Calculations on As2 K2 Pt1 (Cmcm, No. 63) with PBE yield a unit cell volume (20 atoms) of 582.8 Å³ and a volume per atom of 29.14 Å³.